Calculated properties

FeCoSn4 in I422 was studied in PBEsol+DMFT, where its electronic heat capacity coefficient γ equals 18.288 mJ/(mol K²).
Within PBEsol+DMFT, Ta3FeNi in Cmme (2 + 2 superlattice) is found to have an electronic heat capacity coefficient γ of 34.485 mJ/(mol K²).
Within PBEsol+DMFT, Ti3Ga in Pm-3m is found to have an electronic heat capacity coefficient γ of 10.796 mJ/(mol K²).
Within PBEsol+DMFT, Mo2VN3 in Amm2 is found to have an electronic heat capacity coefficient γ of 8.670 mJ/(mol K²).
Within PBEsol+DMFT, tetragonal Al₂CoIr in P4/mmm ((001)-plane biaxial strain: +1%) is found to have an electronic heat capacity coefficient γ of 5.992 mJ/(mol K²).
Within PBEsol+DMFT, the (001) facet of orthorhombic ZnTa₂Ti₂ in Fmmm (11.0 Å thick film) is found to have an electronic heat capacity coefficient γ of 16.185 mJ/(mol K²).
orthorhombic PdNiLa₄N₄ in Cmmm ((001)-plane biaxial strain: +1.2%) was studied in PBEsol+DMFT, where its electronic heat capacity coefficient γ equals 0.52 mJ/(mol K²).
Within PBEsol+DMFT, tetragonal Sn₅Co₄Fe in P4/mmm is found to have an electronic heat capacity coefficient γ of 44.36 mJ/(mol K²).
Within PBEsol+DMFT, VFeCoSi in F-43m is found to have an electronic heat capacity coefficient γ of 42.92 mJ/(mol K²).
hexagonal Co₃YB₂ in P6/mmm was studied in PBEsol+DMFT, where its electronic heat capacity coefficient γ equals 9.006 mJ/(mol K²). Experimentally, it has a Sommerfeld coefficient of 13.92 mJ/(mol K²) (specific heat).
Co2PdNi in P-6m2 was studied in PBEsol+DMFT, where its electronic heat capacity coefficient γ equals 138.40 mJ/(mol K²).
ScNi in Pm-3m was studied in PBEsol+DMFT, where its electronic heat capacity coefficient γ equals 3.578 mJ/(mol K²).
Within PBEsol+DMFT, tetragonal ordered CoRuGe₀.₅Si₀.₅ in P4mm is found to have an electronic heat capacity coefficient γ of 17.964 mJ/(mol K²).
tetragonal Ni₂RuY₃ in P4/mmm was studied in PBEsol+DMFT, where its electronic heat capacity coefficient γ equals 8.580 mJ/(mol K²).
monoclinic Ni₂FeTe₄ in C2/m was studied in PBEsol+DMFT, where its electronic heat capacity coefficient γ equals 19.908 mJ/(mol K²).
tetragonal PtRuW₂ in P4/mmm was studied in PBEsol+DMFT, where its electronic heat capacity coefficient γ equals 5.400 mJ/(mol K²).
monoclinic C₄H₁₂Br₄CuN₂ in C2/c (at 12 GPa) was studied in PBEsol+DMFT, where its electronic heat capacity coefficient γ equals 20.19 mJ/(mol K²).
The (11-20) surface of Co2AgCu in R-3m (6.5 Å film) was studied in PBEsol+DMFT, where its electronic heat capacity coefficient γ equals 138.68 mJ/(mol K²).
Within PBEsol+DMFT, a slab model of the (001) surface of RhTa (film thickness ca. 11 Å, {0001} surface in the underlying hexagonal setting, Cu substitution at the outermost Rh positions) (remark: doubtful: the cells may differ in a second way, such as a distortion that only some of them made, so their differences needn't come from the stated change) is found to have an electronic heat capacity coefficient γ of 4.528 mJ/(mol K²).
trigonal WCuS₂Se₂ in P-3m1 was studied in PBEsol+DMFT, where its electronic heat capacity coefficient γ equals 17.808 mJ/(mol K²).
Within PBEsol+DMFT, monoclinic Pt₂NbSSe₅ in Cm is found to have an electronic heat capacity coefficient γ of 11.727 mJ/(mol K²).
Within PBEsol+DMFT, orthorhombic Ir₅Fe in Cmmm (+1.2% [100] uniaxial strain) is found to have an electronic heat capacity coefficient γ of 24.768 mJ/(mol K²).
tetragonal Ni₅SbTe₂ in I4/mmm was studied in PBEsol+DMFT, where its electronic heat capacity coefficient γ equals 18.592 mJ/(mol K²).
Mg4NiRhFe2Sb4 in I222 was studied in PBEsol+DMFT, where its electronic heat capacity coefficient γ equals 61.13 mJ/(mol K²).